Calculations on electrons in the conduction band of CdZn3O4 (cadmium zinc oxide) (space group Pmn21) with r2SCAN + SOC (remark: The undoped crystal's own electrons and holes change the coefficient by 10 μV/K or more up to 10¹⁸ per cm³ at 900 K, and the second set's often at heavier doping and lower temperature too. Those values hang on the gap, and on giving electrons and holes the same relaxation time. r2SCAN usually makes a gap too narrow. HSE06 gives these bands a gap of 1.98 eV) yield a thermopower S with 1e+18 carriers/cm³ at 300 K of -258 μV/K, a thermopower S with 1e+19 carriers/cm³ at 300 K of -98 μV/K and a thermopower S with 1e+20 carriers/cm³ at 300 K of -29 μV/K.
Calculations on cubic double perovskite barium bismuthate with r²SCAN yield an ε2 at 3 eV excluding the intraband (Drude) term of 1.6 and an ε2 at 5 eV excluding the intraband (Drude) term of 4.8.
Calculations on Cr incorporated on the Al sublattice in krieselite (Al2GeO4F2) with DD-RSH-CAM yield a (3+/+) CTL above the VBM of 0.22 eV, a (3+/+) CTL below the CBM of 8.91 eV, a (+/0) CTL above the VBM of 1.87 eV, a (+/0) CTL below the CBM of 7.26 eV, a (0/-) CTL above the VBM of 7.48 eV and a (0/-) CTL below the CBM of 1.65 eV.
With r2SCAN + SOC, we obtain for p-type carriers in InAlN2 (indium aluminum nitride) (space group I-42d) a thermopower S with 1e+18 carriers/cm³ at 600 K of 756 μV/K, a thermopower S with 1e+19 carriers/cm³ at 600 K of 559 μV/K, a thermopower S with 1e+20 carriers/cm³ at 600 K of 366 μV/K and a thermopower S with 1e+21 carriers/cm³ at 600 K of 196 μV/K.
With r²SCAN, we obtain for the Ca-Pd-Sn compound Ca3Pd4Sn2 (space group C2/m) a palladium 4d occupation number per atom of 9.5, a DOS-weighted average of E − EF over occupied Pd 4d states of -3.01 eV, a tin 5s occupation number per atom of 1.5, a DOS-weighted average of E − EF over occupied Sn 5s states of -7.64 eV, a tin 5p occupation number per atom of 3.3 and a DOS-weighted average of E − EF over occupied Sn 5p states of -2.68 eV.
Calculations on MgNiVO(PO4)2 (space group Pnma) with HSE yield a max. abs. magnetic moment per Ni atom (within atomic spheres) of 1.72 μB and a max. abs. magnetic moment per V atom (within atomic spheres) of 0.77 μB.
Calculations on Au (gold) with r2SCAN+D3 yield a bulk elastic modulus of 166 GPa. In the lab, Au (Fm-3m) shows a bulk modulus of 166 GPa (298 K).
Calculations on Se incorporated on the Cl sublattice in C21H14BrClN2 (space group P-1) (host decomposition products as atomic reservoirs) with r2SCAN+rVV10 with HSE06 band edges yield a formation energy at the VBM for charge state +1 of 0.02 eV, a formation energy at the VBM for charge state 0 of 0.09 eV and a formation energy at the VBM for charge state -1 of 2.35 eV.
Calculations on the (001) surface of BiCuSF2 (space group Cmcm) (ending in half a plane of Cu over F) with r²SCAN yield a Δz of surface Cu (positive away from the slab center) of -1.15 Å.
Calculations on amorphous Al85W15 oxide with r2SCAN+rVV10 (remark: a learned potential made the glass) yield a density ρ of 4.07 g/cm³.
With r²SCAN, we obtain for Rb3BaBi(P2O7)2 (space group P21) an elastic constant C44 of 20.8 GPa, an elastic constant C55 of 15.0 GPa, an elastic constant C66 of 15.0 GPa, an elastic constant C15 of 0.6 GPa, an elastic constant C25 of 1.7 GPa and an elastic constant C35 of -1.0 GPa.
Calculations on the La-Ni-Ag compound La2NiAg3 (space group Pmm2) with r²SCAN yield a DOS at EF of 0.75 per eV per atom.
Calculations on a complex of Zr incorporated on the Ga sublattice and C incorporated on the O sublattice in β-gallium(III) oxide with PBE0 (remark: C_O–Zr_Ga(+4) has rearranged away from the named sites; C_O–Zr_Ga(+4) may not be converged) yield a binding energy of the complex for (C_O-Zr_Ga)⁴⁺ from C_O³⁺ + Zr_Ga⁺ (energy released on pairing) of -1.03 eV.
Calculations on Ag2ScInS4 (silver scandium indium sulfide) (space group Imma) with HSE yield a formation energy per atom of -0.90 eV atom⁻¹.
With r²SCAN, we obtain for the Co-Ni-Cu-Ga compound CoNiCuGa (space group F-43m) a paramagnetic Curie temperature θp of -300 K.
Calculations on the Ag-In-Ga compound AgIn5Ga (space group C2/c) with r²SCAN yield a DOS at EF of 0.41 per eV per atom.
With r²SCAN, we obtain for PbYAgS3 (lead yttrium silver sulfide) (space group C2/m) a me* (5° from [100]) of 0.24 m₀, an electron effective mass me* along the b direction of 0.33 m₀ and an electron effective mass at 5° from the normal to the ab plane of 0.54 m₀.
Calculations on BaB4S7 (space group Pmn21) with r²SCAN yield a mean onsite force constant of the barium atoms of 65 N/m, a mean onsite force constant of the boron atoms of 233 N/m and a mean onsite force constant of the sulfur atoms of 215 N/m.
Calculations on CaNiO3 (calcium nickel oxide) (space group P6322) with r2SCAN+U yield a calculated min. direct gap of 2.19 eV.
With HSE, we obtain for In incorporated on the Hf site in amorphous La18.18Hf18.18O63.64 (remark: this method missed its lab check; a learned potential made the glass) a 1σ site-to-site variation in the vertical trap level above EV, charge state change 0 to -1 of 0.35 eV, a 1σ site-to-site variation in the vertical trap level above EV, charge state change -2 to -1 of 0.51 eV, a 1σ site-to-site variation in the vertical trap level above EV, charge state change -2 to -3 of 0.40 eV and a 1σ site-to-site variation in the vertical trap level above EV, charge state change -3 to -2 of 0.22 eV.
Calculations on the (100) face of Hf-In compound Hf3In4 (space group P4/mbm) (15.2-Å-thick slab) with r²SCAN yield a density of states within about 0.2 eV of the Fermi energy of 0.907 states/eV per atom.
Calculations on amorphous As43Ge27Te30 with r2SCAN+rVV10 (remark: a learned potential made the glass) yield a harmonic specific heat at 500 K of 0.272 J/(g K) and a harmonic specific heat at 600 K of 0.274 J/(g K).
Calculations on CsAsS2 (space group C2/c) with r2SCAN+rVV10 yield an electron effective mass of 0.89 m₀.
With r²SCAN, we obtain for the Sr-Hg-Ga compound SrHg3Ga (space group I4mm) (in the SrZn3Ga lattice) a frequency of the lowest Γ-point optical mode (negative values denote imaginary frequencies) of 27.44 cm⁻¹.